Simulation summary

Crystal; Symmetry; Functional; G0W0 electron lifetime at 2 eV [fs]; Electron IMFP at 2 eV (G0W0) [nm]; Electron IMFP at 5 eV (G0W0) [nm]; Quasihole lifetime at 2 eV from one-shot GW [fs]; Hole IMFP at 2 eV (G0W0) [nm]
Ni₄Zn₃Ge; I4/mmm, #139; G0W0@r2SCAN; 7.5; 6.8; 2.48; 4.0; 0.5